Simulation summary

formula & space group & case & method & result \\
\hline
LiCa$_4$B$_3$N$_6$ & Im$\bar{3}$m & temperature: 300 K & DFT (r2SCAN) & frequency below which heat is carried in 100 nm grains (50%) 126 cm-1; frequency below which heat is carried in 100 nm grains (90%) 237 cm-1 \\
manganese scandium gallium sulfide MnScGaS$_4$ & Pnma & temperature: 600 K & DFT (r2SCAN) & frequency below which heat is carried in 100 nm grains (50%) 51 cm-1; frequency below which heat is carried in 100 nm grains (90%) 153 cm-1 \\
praseodymium zirconium sulfide Pr$_2$ZrS$_5$ & Pnma & temperature: 300 K & DFT (r2SCAN) & frequency below which heat is carried in 100 nm grains (50%) 56 cm-1; frequency below which heat is carried in 100 nm grains (90%) 148 cm-1 \\
calcium gold fluoride CaAu$_2$F$_8$ & I422 & temperature: 300 K & DFT (r2SCAN) & frequency below which heat is carried in 100 nm grains (50%) 44 cm-1; frequency below which heat is carried in 100 nm grains (90%) 150 cm-1 \\
half-Heusler ZrCoBi & - & temperature: 600 K & DFT (r2SCAN) & frequency below which heat is carried in 100 nm grains (50%) 81 cm-1; frequency below which heat is carried in 100 nm grains (90%) 175 cm-1 \\
rubidium gadolinium selenide RbGdSe$_2$ & R$\bar{3}$m & temperature: 600 K & r²SCAN+rVV10 & frequency below which heat is carried in 100 nm grains (50%) 56 cm-1; frequency below which heat is carried in 100 nm grains (90%) 111 cm-1 \\
ordered Ba$_{0.5}$Ca$_{0.5}$S & R$\bar{3}$m & temperature: 300 K & r²SCAN+rVV10 & frequency below which heat is carried in 100 nm grains (50%) 74 cm-1; frequency below which heat is carried in 100 nm grains (90%) 181 cm-1 \\
ordered CaHf$_{0.5}$Zr$_{0.5}$O$_3$ & P2$_1$/c & temperature: 300 K & DFT (r2SCAN) & frequency below which heat is carried in 100 nm grains (50%) 82 cm-1; frequency below which heat is carried in 100 nm grains (90%) 308 cm-1 \\
lanthanum molybdenum nitride LaMoN$_3$ & R3c & temperature: 300 K & DFT (r2SCAN) & frequency below which heat is carried in 100 nm grains (50%) 82 cm-1; frequency below which heat is carried in 100 nm grains (90%) 346 cm-1 \\
vanadium molybdenum fluoride VMoF$_6$ & R$\bar{3}$ & temperature: 600 K & r²SCAN+U & frequency below which heat is carried in 100 nm grains (50%) 73 cm-1; frequency below which heat is carried in 100 nm grains (90%) 270 cm-1 \\
Gd6BiO12 & R-3 & at 600 K & DFT (r2SCAN) & frequency below which heat is carried in 100 nm grains (50%) 62 cm-1; frequency below which heat is carried in 100 nm grains (90%) 164 cm-1 \\
Li3BP2O8 & P-1 & at 600 K & DFT (r2SCAN) & frequency below which heat is carried in 100 nm grains (50%) 80 cm-1; frequency below which heat is carried in 100 nm grains (90%) 712 cm-1 \\
moskvinite-(Y) (KNa$_2$YSi$_6$O$_{15}$) & - & temperature: 600 K & DFT (r2SCAN) & frequency below which heat is carried in 100 nm grains (50%) 55 cm-1 \\
cesium vanadium oxide Cs$_2$V$_4$O$_9$ & P4$_2$/m & temperature: 300 K & r²SCAN+U & frequency below which heat is carried in 100 nm grains (50%) 135 cm-1; frequency below which heat is carried in 100 nm grains (90%) 512 cm-1 \\
post-spinel manganese(II,III) oxide & - & temperature: 300 K & r²SCAN+U & frequency below which heat is carried in 100 nm grains (50%) 107 cm-1; frequency below which heat is carried in 100 nm grains (90%) 406 cm-1 \\
cesium ytterbium sulfide CsYbS$_2$ & P6$_3$/mmc & temperature: 300 K & r²SCAN+rVV10 & frequency below which heat is carried in 100 nm grains (50%) 66 cm-1; frequency below which heat is carried in 100 nm grains (90%) 105 cm-1 \\